Computed values

Q: What does r²SCAN and r²SCAN+rVV10 give for RbSmS2 (R-3m)?
A: The optical dielectric constant is 4.54, the ionic dielectric constant ε_ion is 7.09, the optical refractive index is 2.13, the Δn is 0.243, the sub-bandgap reflectance is 0.130 and the α_el is 14.6 Å³ per formula unit.

Q: What does HSE06 give for ilmenite-type ZnSiO3 (R-3)?
A: The optical dielectric constant is 3.43, the optical refractive index is 1.85, the Δn is 0.016, the sub-bandgap reflectance is 0.089 and the α_el is 4.79 Å³ per formula unit.
Experimentally, ZnSiO3 (amorphous) has a refractive index of 1.65 (at 589 nm).

Task: estimate the HSE06 result for CsGeI3 (R3m).
Answer: optical dielectric constant 6.34, optical refractive index 2.52, Δn 0.032, sub-bandgap reflectance 0.186 and α_el 32.1 Å³ per formula unit

Q: What does HSE06 give for BaZnF4 (Cmc21)?
A: The optical dielectric constant is 2.32, the optical refractive index is 1.52, the Δn is 0.030, the sub-bandgap reflectance is 0.043 and the α_el is 6.48 Å³ per formula unit.
In experiments on BaZnF4 (Cmc21), the refractive index is 1.499 (at 1060 nm, least principal value).